At the r2SCAN+DMFT at 600 K with a fixed double counting, paramagnetic level, Co3P4Y2 [Cmce, no. 64] (double counting: fixed, bands: r2scan, kelvin: 600) shows an E_g (DMFT, paramagnetic) of 0.0 eV, a DMFT long-time local moment along one axis in the paramagnetic state, maximum over sites of 0.55 Bohr magnetons and a largest single-axis instantaneous local moment from dynamical mean-field theory of 1.41 Bohr magnetons.
At the r2SCAN+DMFT at 600 K with a fixed double counting, paramagnetic level, Ti6C3O2 [C2/m] shows an E_g (DMFT, paramagnetic) of 0.0 eV, a m*/m_band (DMFT) of 1.15, a γ_DMFT per f.u. of 9.4 mJ/(mol K²), a DMFT instantaneous local magnetic moment of 1.516 Bohr magnetons and a DMFT persistent local moment of 0.08 Bohr magnetons.
At the r2SCAN+DMFT at 600 K with a fixed double counting, paramagnetic level, NbMnFeAl [F-43m] (double counting: fixed, bands: r2scan, kelvin: 600) shows an E_g (DMFT, paramagnetic) of 0.0 eV, a DMFT long-time local moment along one axis in the paramagnetic state, maximum over sites of 0.89 Bohr magnetons and a largest single-axis instantaneous local moment from dynamical mean-field theory of 2.02 Bohr magnetons.
According to r2SCAN+DMFT at 600 K with J = 1 eV and a fixed double counting, paramagnetic, MnMo [Pm-3m, no. 221] (j: 1.0, double counting: fixed, bands: r2scan, kelvin: 600) has an E_g (DMFT, paramagnetic) of 0.0 eV, a DMFT long-time local moment along one axis in the paramagnetic state, maximum over sites of 1.59 Bohr magnetons and a largest single-axis instantaneous local moment from dynamical mean-field theory of 2.53 Bohr magnetons.